First-principles data

Compound, Space group, System, Method, Result
BaAu2SnS4, I222, at 600 K, r2SCAN+rVV10, wavenumber below which modes carry 50% of the heat in a polycrystal with 100 nm grains 30 cm-1; wavenumber below which modes carry 90% of the heat in a polycrystal with 100 nm grains 79 cm-1
As₄Sn₃, "P4̄3m, no. 215", for T = 600 K, r2SCAN+rVV10, wavenumber below which modes carry 50% of the heat in a polycrystal with 100 nm grains 47 cm-1; wavenumber below which modes carry 90% of the heat in a polycrystal with 100 nm grains 103 cm-1
strontium thiogallate, "Fddd, no. 70", for T = 300 K, DFT-r2SCAN, wavenumber below which modes carry 50% of the heat in a polycrystal with 100 nm grains 47 cm-1; wavenumber below which modes carry 90% of the heat in a polycrystal with 100 nm grains 111 cm-1
Ag₃P₆Si₃Sn₂, "I4̄3m, no. 217", for T = 600 K, DFT-r2SCAN, wavenumber below which modes carry 50% of the heat in a polycrystal with 100 nm grains 41 cm-1; wavenumber below which modes carry 90% of the heat in a polycrystal with 100 nm grains 306 cm-1
Al₅As₃Se₃, "Pmm2, no. 25", for T = 600 K, DFT-r2SCAN, wavenumber below which modes carry 50% of the heat in a polycrystal with 100 nm grains 77 cm-1; wavenumber below which modes carry 90% of the heat in a polycrystal with 100 nm grains 139 cm-1
aluminum monoselenide, "P6₃mc, no. 186", for T = 600 K, r2SCAN+rVV10, wavenumber below which modes carry 50% of the heat in a polycrystal with 100 nm grains 79 cm-1; wavenumber below which modes carry 90% of the heat in a polycrystal with 100 nm grains 119 cm-1
barium aluminum niobate, "Fm3̄m, no. 225", for T = 300 K, DFT-r2SCAN, wavenumber below which modes carry 50% of the heat in a polycrystal with 100 nm grains 101 cm-1; wavenumber below which modes carry 90% of the heat in a polycrystal with 100 nm grains 339 cm-1
Ca₂O₆RhSn, "P2₁/c, no. 14", for T = 600 K, DFT-r2SCAN, wavenumber below which modes carry 50% of the heat in a polycrystal with 100 nm grains 86 cm-1; wavenumber below which modes carry 90% of the heat in a polycrystal with 100 nm grains 243 cm-1
manganese metasilicate, "Pbcn, no. 60", for T = 600 K, r2SCAN+U, wavenumber below which modes carry 50% of the heat in a polycrystal with 100 nm grains 172 cm-1; wavenumber below which modes carry 90% of the heat in a polycrystal with 100 nm grains 686 cm-1
AsBaCaMgSb, "Cmc2₁, no. 36", for T = 600 K, r2SCAN+rVV10, wavenumber below which modes carry 50% of the heat in a polycrystal with 100 nm grains 46 cm-1; wavenumber below which modes carry 90% of the heat in a polycrystal with 100 nm grains 115 cm-1
Mg₃MnN₄, "Pmn2₁, no. 31", for T = 600 K, DFT-r2SCAN, wavenumber below which modes carry 50% of the heat in a polycrystal with 100 nm grains 124 cm-1; wavenumber below which modes carry 90% of the heat in a polycrystal with 100 nm grains 273 cm-1
KNbNd₂O₆, "C2/m, no. 12", for T = 300 K, DFT-r2SCAN, wavenumber below which modes carry 50% of the heat in a polycrystal with 100 nm grains 63 cm-1; wavenumber below which modes carry 90% of the heat in a polycrystal with 100 nm grains 226 cm-1
CCaK₂O₈Si₂, "P6₃22, no. 182", for T = 300 K, DFT-r2SCAN, wavenumber below which modes carry 90% of the heat in a polycrystal with 100 nm grains 493 cm-1
NiPt₂Se₆, "C2/m, no. 12", for T = 600 K, r2SCAN+rVV10, wavenumber below which modes carry 50% of the heat in a polycrystal with 100 nm grains 64 cm-1; wavenumber below which modes carry 90% of the heat in a polycrystal with 100 nm grains 110 cm-1
AlGd₃NiS₇, "P6₃, no. 173", for T = 300 K, DFT-r2SCAN, wavenumber below which modes carry 50% of the heat in a polycrystal with 100 nm grains 44 cm-1; wavenumber below which modes carry 90% of the heat in a polycrystal with 100 nm grains 111 cm-1
BiCoTi, "F4̄3m, no. 216", for T = 300 K, DFT-r2SCAN, wavenumber below which modes carry 50% of the heat in a polycrystal with 100 nm grains 79 cm-1; wavenumber below which modes carry 90% of the heat in a polycrystal with 100 nm grains 210 cm-1
F₆PdZn₂, "P3̄1m, no. 162", for T = 300 K, DFT-r2SCAN, wavenumber below which modes carry 50% of the heat in a polycrystal with 100 nm grains 71 cm-1; wavenumber below which modes carry 90% of the heat in a polycrystal with 100 nm grains 178 cm-1
AgNbS₃, "Cmcm, no. 63", for T = 300 K, DFT-r2SCAN, wavenumber below which modes carry 50% of the heat in a polycrystal with 100 nm grains 134 cm-1; wavenumber below which modes carry 90% of the heat in a polycrystal with 100 nm grains 247 cm-1
FeO₈Pt₃, "P6₃mc, no. 186", for T = 600 K, DFT-r2SCAN, wavenumber below which modes carry 50% of the heat in a polycrystal with 100 nm grains 76 cm-1; wavenumber below which modes carry 90% of the heat in a polycrystal with 100 nm grains 170 cm-1
Li₂NbO₄Ta, "P6̄m2, no. 187", for T = 300 K, DFT-r2SCAN, wavenumber below which modes carry 50% of the heat in a polycrystal with 100 nm grains 180 cm-1; wavenumber below which modes carry 90% of the heat in a polycrystal with 100 nm grains 299 cm-1
CsHgSe₃Y, "Cmcm, no. 63", for T = 300 K, r2SCAN+rVV10, wavenumber below which modes carry 50% of the heat in a polycrystal with 100 nm grains 42 cm-1; wavenumber below which modes carry 90% of the heat in a polycrystal with 100 nm grains 118 cm-1
CsO₆Se₂Y, "Pa3̄, no. 205", for T = 300 K, DFT-r2SCAN, wavenumber below which modes carry 50% of the heat in a polycrystal with 100 nm grains 37 cm-1; wavenumber below which modes carry 90% of the heat in a polycrystal with 100 nm grains 162 cm-1
CrNdS₃, "Pnma, no. 62", for T = 600 K, DFT-r2SCAN, wavenumber below which modes carry 50% of the heat in a polycrystal with 100 nm grains 74 cm-1; wavenumber below which modes carry 90% of the heat in a polycrystal with 100 nm grains 198 cm-1
Ba3CaMo2O9, C2, at 300 K, r2SCAN+U, wavenumber below which modes carry 50% of the heat in a polycrystal with 100 nm grains 68 cm-1; wavenumber below which modes carry 90% of the heat in a polycrystal with 100 nm grains 288 cm-1